Computed values

With DD-RSH-CAM, we obtain for S on P's site in FeSi4P4 (P1) (site 1a at 0.16 0.01 0.31) a (+/0) CTL above the VBM of 1.41 eV and a (+/0) CTL below the CBM of 0.04 eV. Calculations on nickel incorporated on the lutetium sublattice in LuY$_{3}$O$_{6}$ (C2) (position 2a, x/a = 0, y/b = 0, z/c = 0) with r2SCAN with HSE06 band edges (remark: further charges may be stable) yield a (-/2-) CTL above the VBM of 4.23 eV, a (-/2-) CTL below the CBM of 1.37 eV, a (2-/3-) CTL above the VBM of 5.04 eV and a (2-/3-) CTL below the CBM of 0.55 eV. With r2SCAN with HSE06 band edges, we obtain for Te on Sb's site in TbPtSb (F-43m) (remark: further charges may be stable; 4f levels left out) a (+/0) CTL above the VBM of 0.81 eV and a (+/0) CTL below the CBM of 0.00 eV. Calculations on tin incorporated on the arsenic sublattice in FeSi$_{4}$As$_{4}$ (P1) (position 1a, x/a = 0.33, y/b = 0.23, z/c = 0.77) with r2SCAN with HSE06 band edges yield a (0/-) CTL above the VBM of 0.95 eV and a (0/-) CTL below the CBM of 0.79 eV. With r2SCAN with HSE06 band edges, we obtain for Mg on Y's site in Y6TeO12 (R-3) a (0/-) CTL above the VBM of 1.41 eV and a (0/-) CTL below the CBM of 3.34 eV. Calculations on a vacant antimony site in ordered AlSb$_{0.125}$As$_{0.875}$ (F$\bar{4}$3m) with hybrid DFT (HSE06) (remark: further charges may be stable) yield a (3+/+) CTL above the VBM of 0.10 eV, a (3+/+) CTL below the CBM of 1.60 eV, a (+/-) CTL above the VBM of 1.16 eV and a (+/-) CTL below the CBM of 0.53 eV. With r2SCAN+rVV10 with HSE06 band edges, we obtain for niobium incorporated on the zirconium sublattice in ZrSnF$_{6}$ (P2/c) a (0/-) CTL above the VBM of 3.75 eV. With hybrid DFT (HSE06), we obtain for manganese incorporated on the beryllium sublattice in Be$_{2}$PN$_{3}$ (Cmc2$_{1}$) a (-/2-) CTL above the VBM of 5.99 eV, a (-/2-) CTL below the CBM of 0.34 eV, a (2-/3-) CTL above the VBM of 6.26 eV and a (2-/3-) CTL below the CBM of 0.07 eV. Calculations on Cr on Ti's site in K2TiO3 (Cmcm) with r2SCAN with HSE06 band edges yield a (2+/+) CTL above the VBM of 0.52 eV, a (2+/+) CTL below the CBM of 4.67 eV, a (+/0) CTL above the VBM of 2.57 eV, a (+/0) CTL below the CBM of 2.62 eV, a (0/-) CTL above the VBM of 3.99 eV and a (0/-) CTL below the CBM of 1.20 eV. Calculations on Sn on In's site in MgInAlTe4 (I-4) with DD-RSH-CAM yield a (+/0) CTL above the VBM of 1.47 eV, a (+/0) CTL below the CBM of 1.04 eV, a (0/-) CTL above the VBM of 1.69 eV and a (0/-) CTL below the CBM of 0.82 eV. With r2SCAN with HSE06 band edges, we obtain for Eu on Hf's site in HfS2 (Fd-3m) (remark: further charges may be stable) a (0/-) CTL above the VBM of 0.38 eV, a (0/-) CTL below the CBM of 1.05 eV, a (-/2-) CTL above the VBM of 1.30 eV and a (-/2-) CTL below the CBM of 0.13 eV. With r2SCAN+rVV10 with HSE06 band edges, we obtain for a hydrogen interstitial defect in Ca$_{5}$Bi$_{3}$F (I4/mcm) a (0/-) CTL above the VBM of 0.01 eV and a (0/-) CTL below the CBM of 0.42 eV.